{"formula": "UNi0.8Fe0.2Al (extrapolated to 0 K with paramagnon T^2 ln T term, non-Fermi liquid)", "source": "lab-measured", "Sommerfeld coefficient [mJ/(mol K²)]": 273.9}